[HSE] orthorhombic intermetallic V₁₁Mo [Immm, orthorhombic], (001) surface plane, film thickness 19.0 Å: average DOS within approximately ±0.2 eV of the Fermi level = 1.093 states/eV per atom
[HSE] tetragonal intermetallic Ta₄MnCo [I422, tetragonal]: average DOS within approximately ±0.2 eV of the Fermi level = 0.640 states/eV per atom